- type-B NiSi₂(111)/Si(111) contact with Ti dopant on the interfacial Ni site, impurity sheet density 1.95×10¹⁴ cm⁻²: hybrid DFT (HSE06) (remark: another sort of site lies lower; an idealized interface; the same calculation in r2SCAN failed its lab check) interfacial segregation energy relative to bulk NiSi₂ 0.14 eV, ΔSBH for electrons (doped − undoped) -0.65 eV
- interstitial F at the SiO₂/Si(001) interface, graded model, impurity sheet density 0.84×10¹⁴ cm⁻²: DFT (r2SCAN) (remark: another sort of site lies lower; a nearly equal site gives another shift; an idealized interface; this method failed its lab check) segregation energy relative to bulk silicon -1.39 eV, electron potential energy step due to the dopant, SiO₂ side minus Si side 0.08 eV
- Sb in place of P at the interface of Au(001) on InP(001), 1.43×10¹⁴ per cm²: DFT (r2SCAN) (remark: an idealized interface; this method failed its lab check on Si and Ge) interfacial segregation energy relative to bulk InP -0.18 eV, ΔSBH for electrons (doped − undoped) -0.02 eV
- P in place of Si at the interface of PtSi(110) on Si(111), 1.3×10¹⁴ per cm²: DFT (r2SCAN) (remark: an idealized interface; this method failed its lab check) segregation energy relative to bulk silicon -0.53 eV, interfacial segregation energy relative to bulk PtSi -1.12 eV, partitioning energy (bulk PtSi minus bulk Si) 0.59 eV